HfAu4In (100) (C2/m), top layer 2 Au, then HfIn by r²SCAN -> workfunction 4.76 eV
CoNi2Al2 (001) (I4/mmm), d_slab = 14.4 Å by r2SCAN+rVV10 -> workfunction 4.85 eV